Computed values

r2SCAN+rVV10 gives melt-quenched amorphous ZnO-SiO2-WO3 (26 mol% SiO2 and 8 mol% WO3, balance ZnO) (remark: a learned potential made the glass) a c_v (harmonic, 500 K) of 0.594 J/(g K) and a c_v (harmonic, 600 K) of 0.618 J/(g K).
r²SCAN gives a-B16Co63Ni21 (remark: a learned potential made the glass) a c_v (harmonic, 500 K) of 0.463 J/(g K) and a c_v (harmonic, 600 K) of 0.470 J/(g K).
r2SCAN+rVV10 predicts that melt-quenched amorphous Ti0.85Pb0.08Nb0.07O1.955 (remark: a learned potential made the glass) has a c_v (harmonic, 100 K) of 0.215 J/(g K), a c_v (harmonic, 150 K) of 0.340 J/(g K), a c_v (harmonic, 200 K) of 0.439 J/(g K), a c_v (harmonic, 250 K) of 0.513 J/(g K), a c_v (harmonic, 300 K) of 0.568 J/(g K) and a c_v (harmonic, 400 K) of 0.639 J/(g K).
r2SCAN+rVV10 gives melt-quenched amorphous Si0.59Sr0.24B0.17OxNy (N/(N+O) = 0.54) (remark: a learned potential made the glass) a c_v (harmonic, 500 K) of 0.775 J/(g K) and a c_v (harmonic, 600 K) of 0.824 J/(g K).
r2SCAN+rVV10 gives melt-quenched amorphous SiO2-Y2O3-Al2O3 (24.3 mol% Y2O3 and 10.8 mol% Al2O3, balance SiO2) (remark: a learned potential made the glass) a c_v (harmonic, 100 K) of 0.221 J/(g K), a c_v (harmonic, 150 K) of 0.344 J/(g K), a c_v (harmonic, 200 K) of 0.443 J/(g K), a c_v (harmonic, 250 K) of 0.522 J/(g K), a c_v (harmonic, 300 K) of 0.585 J/(g K) and a c_v (harmonic, 400 K) of 0.675 J/(g K).
r2SCAN+rVV10 gives melt-quenched amorphous Ge49Se23Te28 (remark: a learned potential made the glass) a c_v (harmonic, 500 K) of 0.275 J/(g K) and a c_v (harmonic, 600 K) of 0.276 J/(g K).
r2SCAN+rVV10 gives melt-quenched amorphous TiO2-Ta2O5 (28.2 mol% Ta2O5, balance TiO2) (remark: a learned potential made the glass) a c_v (harmonic, 500 K) of 0.496 J/(g K) and a c_v (harmonic, 600 K) of 0.515 J/(g K).
r²SCAN gives a-Ir28Ni63P9 (remark: a learned potential made the glass; some cells are partly ordered) a c_v (harmonic, 100 K) of 0.156 J/(g K), a c_v (harmonic, 150 K) of 0.202 J/(g K), a c_v (harmonic, 200 K) of 0.226 J/(g K), a c_v (harmonic, 250 K) of 0.239 J/(g K), a c_v (harmonic, 300 K) of 0.246 J/(g K) and a c_v (harmonic, 400 K) of 0.255 J/(g K).
r2SCAN+rVV10 predicts that amorphous Al39Hf37Mg24 oxide (remark: a learned potential made the glass) has a c_v (harmonic, 500 K) of 0.518 J/(g K) and a c_v (harmonic, 600 K) of 0.539 J/(g K).
r2SCAN+rVV10 predicts that melt-quenched amorphous Si0.85B0.15OxNy (N/(N+O) = 0.85) (remark: a learned potential made the glass) has a c_v (harmonic, 500 K) of 0.988 J/(g K) and a c_v (harmonic, 600 K) of 1.07 J/(g K).
r2SCAN+rVV10 gives melt-quenched amorphous As10Ge15Se29Te46 (remark: a learned potential made the glass) a c_v (harmonic, 500 K) of 0.246 J/(g K) and a c_v (harmonic, 600 K) of 0.247 J/(g K).
r2SCAN+rVV10 predicts that melt-quenched amorphous B0.37N0.31C0.27H0.05 (ρ = 2.925 g/cm³) (remark: a learned potential made the glass; the glass is under strong stress) has a c_v (harmonic, 500 K) of 1.34 J/(g K) and a c_v (harmonic, 600 K) of 1.51 J/(g K).